Calculated properties

compound, symmetry, theory, result
Ca2Sr2Sb2S, No. 139, HSE, cell volume V (Z = 2) 462.3 Å³
Pt4SiGe3, No. 6, PET-OMat-S (machine-learned potential), unit cell volume 131.6 Å³; number of formula units Z 1
In3Sc5Sr, No. 193, r²SCAN, cell volume 448.2 Å³; number of formula units Z 2
ScInN2, R3m, r²SCAN, "cell volume (hexagonal axes, 12 atoms) 180.8 Å³; volume per atom 15.07 Å³"
SrRu2SiBi2, No. 1, r²SCAN, conventional cell volume (72 atoms) 1734 Å³
Mg6ScY2, No. 191, r²SCAN, cell volume (Z = 1) 227.7 Å³
TiSn9O20, Cmmm, r²SCAN, cell volume V 716.4 Å³; number of atoms in the cell 60
Sn2GeSiO8, No. 5, MACE-MPA-0+D3(BJ) (machine-learned potential), cell volume V 388.3 Å³; number of formula units Z 2; volume per atom 16.18 Å³
La3Te2S, No. 139, r²SCAN+D3(BJ)-ATM, cell volume 372.8 Å³; number of atoms in the cell 12; volume per atom 31.07 Å³
CoLaB2, No. 9, r²SCAN, volume of the unit cell (Z = 4) 241.3 Å³
PbSn2TeO4Br2, No. 38, MACE-MPA-0 (machine-learned potential), conventional cell volume 410.9 Å³; number of formula units Z 2
SnPbCa2TeSe3, No. 160, r²SCAN+rVV10, volume of the unit cell (hexagonal axes) 678.5 Å³; number of atoms in the cell 24
Al2B6N5P3, No. 156, GFN1-xTB (tight binding), conventional cell volume 155.0 Å³; number of formula units Z 1; volume per atom 9.690 Å³
BiSn4Te5, No. 87, GGA-PBEsol, conventional cell volume (20 atoms) 627.8 Å³
BaEuH2Cl2, Imma, GGA-PBEsol, cell volume V (24 atoms) 478.4 Å³
Pd4Au, No. 139, optB88-vdW, unit cell volume (Z = 2) 159.0 Å³
K2Sr2W3O12, C222, r²SCAN, unit-cell volume 743.7 Å³; number of formula units Z 2
BiSi2O4, P2221, r²SCAN+rVV10, unit cell volume (56 atoms) 954.8 Å³
Cd3Ru2Y, No. 191, HSE, conventional cell volume (6 atoms) 119.4 Å³
Mg2Ta2Mo3Si2N10, C2/m, r²SCAN, volume of the conventional unit cell (Z = 6) 1167 Å³
Al2Te2O9, No. 167, r²SCAN, cell volume V (hexagonal axes) 766.0 Å³; number of atoms in the cell 78; volume per atom 9.820 Å³
LaPd4Zn2Al, R-3m, r²SCAN, volume of the unit cell (hexagonal axes) 416.4 Å³; number of formula units Z 3
SrAgGe3, I4mm, r²SCAN, cell volume V (Z = 2) 219.7 Å³
Ni3PdGe2Si2, No. 6, SevenNet-l3i5 (machine-learned potential), volume of the unit cell (8 atoms) 109.3 Å³